Simulation summary

compound, symmetry, system, method, remark, result
PdPtTeO6, #163, -, r²SCAN shifted to the HSE06 gap, -, calculated absorption onset relative to the band gap 0.02 eV; threshold energy for direct absorption of 10 per micrometer 2.86 eV; direct absorption coefficient at 589 nm 0.00 per μm; η_max of an ideal 0.5 μm thick solar cell (direct transitions only) 9.1 %
KB3H8, P21/m, -, r2SCAN, -, potassium phonon band centre 90 1/cm; boron phonon band centre 601 1/cm; hydrogen phonon band centre 1344 1/cm
K2C3O5N4, #14, -, r2SCAN, -, N 2p orbital occupancy per atom 2.6; occupied N 2p band center relative to the valence band maximum -5.73 eV
Y8Sn5Ge, I-4, -, r2SCAN, -, modulus of elasticity in shear 38.8 GPa; Young modulus 97.1 GPa; lateral contraction ratio ν 0.25; density ρ 5.82 g/cm^3; bulk modulus of elasticity 64.5 GPa; universal anisotropy factor A_U 0.36
film of Sr2Ta2O7(010) [Cmcm] on Bi2OS2(001) [P4/nmm], -, -, r²SCAN+rVV10, -, ideal work of separation (W_sep) 0.606 J m⁻²; shortest nearest-neighbor distance across the interface 2.99 Å; interfacial dipole -0.380 eV
La2Ir4InGe3, P-4m2, -, r2SCAN, -, V_zz(La) 6.99 ×10²¹ V/m²; (V_xx − V_yy)/V_zz at the La site 0.06; abs(C_Q) for La 34.8 MHz; highest La NQR frequency 7.45 MHz; V_zz(In) -7.03 ×10²¹ V/m²; (V_xx − V_yy)/V_zz at the In site 0.00
Ni2InSb, P-6m2, -, r2SCAN, -, volume per atom 17.1 A^3/atom
ordered Cu3Ga0.5Al0.5, #25, -, r2SCAN, -, wavelength of the dip in reflectivity 450 nm; reflectance at the dip 33 %
La4Ag3In, #166, -, r2SCAN, -, average QTAIM charge of La 1.29 e; average QTAIM charge of Ag -1.28 e; average QTAIM charge of In -1.29 e
InSe(0001) [P6_3/mmc]/Dy2O2Te(102) [I4/mmm], -, -, r²SCAN+rVV10 with HSE06 band edges, 4f levels left out, valence band offset ΔE_v (positive if lower in Dy2O2Te) -1.31 eV; conduction band offset ΔE_c (positive if lower in Dy2O2Te) -1.86 eV
SrCaZnAl, #38, -, r2SCAN, -, single-crystal elastic constant C44 19.8 GPa; single-crystal elastic constant C55 11.2 GPa; single-crystal elastic constant C66 21.6 GPa
CrCo7, #123, +3% biaxial strain in the (001) plane, MACE-MPA-0 (machine-learned potential), -, volume per atom 11.2 A^3/atom
RhPd14Sn, #38, -, r2SCAN, -, μ_0M 0.23 T; spin polarisation at the Fermi level -54 %
(0001) Li3LaAs2 surface, #164, terminated by a half-occupied layer of Li over Li and As, r2SCAN, -, surface energy per unit area 0.59 J m⁻²
Ag2ZnIn, R3m, -, LAK, -, calculated band-gap energy 0.00 eV
Rb2CuCl4·2H2O, #136, -, r2SCAN, has imaginary modes; without LO-TO splitting, top zone-centre optical mode 3414 1/cm
In4GaPAs4, #160, +4.5% biaxial strain in the (0001) plane, PBEsol, without LO-TO splitting, top zone-centre optical mode 326 1/cm
Li2SnBr6, #162, -, rev-vdW-DF2, without LO-TO splitting, top zone-centre optical mode 281 1/cm
TiCuZn2, #123, -, r2SCAN, -, magnetic moment per atom 0.00 μB/atom
Sr2PtO4, Cmce, -, r²SCAN shifted to the HSE06 gap, -, n_∞ 2.44; ε_∞ 5.96; 589 nm refractive index 3.03; long-wavelength birefringence 0.392; birefringence at 589 nm 1.184; threshold energy for direct absorption of 1 per micrometer 2.09 eV
TmRu2Ge2, #139, -, r2SCAN, -, Ge 4p orbital occupancy per atom 2.8; E_F-referenced center of mass of the occupied Ge 4p partial DOS -3.66 eV
iron thiogallate (FeGa2S4), #111, -, PBEsol, not the ground state, E_f -0.57 eV/atom
Mg2Ag2Ga, #12, -, r2SCAN, -, optical absorption per unit volume of a small spherical particle in water between 400 and 700 nm 11 μm²/μm³; optical absorption per unit volume of a small spherical particle in water between 700 and 1350 nm 3.4 μm²/μm³
"In0.5Al0.5As0.75P0.25/InP heterostructure, strained to InP (001)", -, -, HSE06 with spin–orbit coupling, -, conduction band offset ΔE_c (positive if lower in In0.5Al0.5As0.75P0.25) -0.325 eV; valence band offset ΔE_v (positive if lower in InP) 0.120 eV; calculated band gap E_g of In0.5Al0.5As0.75P0.25 1.588 eV; calculated band gap E_g of InP 1.384 eV
Tl3Mg2CoF9, #164, -, r²SCAN+U, -, Weiss temperature θ_W -1.7 K
Ba3Ag8Zn3, #71, -, r2SCAN, -, ε′(633 nm) -11; imaginary part of the dielectric constant at a wavelength of 633 nm 15
In3MoO7, #4, -, r²SCAN+U, -, single-crystal elastic constant C46 17.2 GPa
Ag2GaBO4, #82, "silver-site strontium (SrAg), site 2a at 0 0 0", r²SCAN with HSE06 band edges, further charges may be stable, transition level ε(0/+) measured down from the CBM 0.04 eV
buergerite tourmaline NaFe3Al6Si6O21(BO3)3F, -, -, r²SCAN+U, -, μ_0M 0.11 T
HfTiIr2Au2Ga2, #115, -, r2SCAN, -, density ρ 14.86 g/cm^3; ⟨d_NN⟩ 2.718 Å; cell parameter a 4.084 Å; unit-cell edge length c 7.666 Å; average distance from the Au site to its 13 nearest neighbors 2.890 Å
Lu on CdTe(001), -, -, r2SCAN, -, interface energy -1.38 J m⁻²
SbP3O9, Cc, -, r2SCAN, -, single-crystal elastic constant C44 20.5 GPa; single-crystal elastic constant C55 32.2 GPa; single-crystal elastic constant C66 20.0 GPa; single-crystal elastic constant C15 -5.3 GPa; single-crystal elastic constant C25 10.7 GPa; single-crystal elastic constant C35 10.3 GPa